At the PET-OMat-S (machine-learned potential) level, Mn₂NiSn (Ama2) shows a cell volume V of 225.6 Å³, a number of formula units Z of 4 and a volume per atom of 14.10 Å³.
At the revPBE level, TaSi₂CGe₂ (P3m1) shows a unit cell volume (Z = 1) of 112.7 Å³.
According to DFT-r2SCAN, Ca₇Al (P4/mmm) has a volume of the unit cell (Z = 1) of 306.7 Å³.
At the DFT-r2SCAN level, In₂GaAsSb₂ (P3m1) shows a unit-cell volume (Z = 2) of 370.2 Å³ and a volume per atom of 30.85 Å³.
According to PBE+D3(BJ), SnSiS4 (P-4m2) has a volume of the unit cell of 137.6 Å³, a number of atoms in the cell of 6 and a volume per atom of 22.94 Å³.
At the DFT-r2SCAN level, AuCu₄Pd (F4̄3m) shows a cell volume (24 atoms) of 312.8 Å³.
According to DFT-r2SCAN, SrIn₂Se₄ (I422) has a unit cell volume (14 atoms) of 415.5 Å³.
According to DFT-r2SCAN, YHfF₇ (P2₁) has a unit cell volume (Z = 2) of 276.1 Å³.
According to AM05, defect chalcopyrite CdIn2Se4 (I-4) has a unit cell volume of 406.0 Å³ and a number of atoms in the cell of 14.
According to PET-OMAD-S (machine-learned potential), Ti₄CN₃ (Pm3̄m) has a volume of the conventional unit cell (Z = 1) of 75.29 Å³.
According to PBE+D3, Sb₂O₅ (C2/c) has a volume of the conventional unit cell of 330.1 Å³ and a number of atoms in the cell of 28.
According to DFT-PBEsol, Ba₂AsTaO₆ (Pmm2) has a unit cell volume (Z = 1) of 140.7 Å³.
At the rSCAN level, B1 LiF shows a cell volume (Z = 4) of 64.75 Å³.
According to DFT-r2SCAN, Sc₄MgSi₂ (Ibam) has a cell volume (140 atoms) of 2899 Å³ and a volume per atom of 20.71 Å³.
At the rSCAN level, α-Sn (Fd3̄m) shows a unit cell volume (8 atoms) of 283.9 Å³ and a volume per atom of 35.48 Å³.
At the MACE-MPA-0 (machine-learned potential) level, MoP (P-6m2) shows a volume of the conventional unit cell (Z = 1) of 28.38 Å³.
At the revPBE level, β-Mo₂N shows a unit cell volume of 146.6 Å³, a number of formula units Z of 4 and a volume per atom of 12.22 Å³.
According to OFR2, TlBiTe₂ (R3̄m) has a cell volume (hexagonal axes, 12 atoms) of 410.2 Å³.
At the PET-MAD-S 1.6 (machine-learned potential) level, TaSiC2 (R3m) shows a volume of the unit cell (hexagonal axes, Z = 3) of 146.6 Å³.
At the MACE-MPA-0 (machine-learned potential) level, CdCoAl4O8 (F-43m) shows a conventional cell volume of 578.6 Å³, a number of atoms in the cell of 56 and a volume per atom of 10.33 Å³.
At the MACE-MPA-0 (machine-learned potential) level, Zn₄HfSnO₈ (P2/m) shows a unit cell volume of 169.5 Å³ and a number of atoms in the cell of 14.
At the DFT-PBE level, Ag (Fm3̄m) shows a volume of the conventional unit cell of 71.23 Å³, a number of atoms in the cell of 4 and a volume per atom of 17.81 Å³.
At the HISS level, TiOs₂Si (Fm3̄m) shows a unit-cell volume of 211.8 Å³ and a number of atoms in the cell of 16.
At the DFT-PBE level, Ni₄AgCuBi₂ (Pm) shows a unit-cell volume of 132.1 Å³, a number of formula units Z of 1 and a volume per atom of 16.51 Å³.
According to PET-OMat-S+D3(BJ) (machine-learned potential), SrSc₂S₃O (Cmc2₁) has a unit cell volume of 531.3 Å³, a number of atoms in the cell of 28 and a volume per atom of 18.97 Å³.
At the DFT-r2SCAN level, RuB2 (R-3m) shows a cell volume (hexagonal axes, 27 atoms) of 239.8 Å³.
According to DFT-PBEsol, In₂PAs (P6̄m2) has a volume of the unit cell of 87.21 Å³ and a number of formula units Z of 1.
According to PET-OMat-S (machine-learned potential), Y₂Sc₃InP₆ (Cm) has a volume of the unit cell of 495.4 Å³ and a number of atoms in the cell of 24.
According to PET-OMat-S (machine-learned potential), Rb₂Pt₄SeS₅ (Cm) has a volume of the conventional unit cell of 616.1 Å³ and a number of formula units Z of 2.
At the DFT (LDA) level, Sr₂GeS₄ (P2₁/m) shows a conventional cell volume (14 atoms) of 331.4 Å³.
According to r²SCAN+rVV10, MoVSe₂Te₂ (Pm) has a unit cell volume of 278.5 Å³, a number of atoms in the cell of 12 and a volume per atom of 23.21 Å³.
According to DFT-r2SCAN, NbNi2Se3 (P21/m) has a volume of the conventional unit cell (Z = 2) of 242.0 Å³.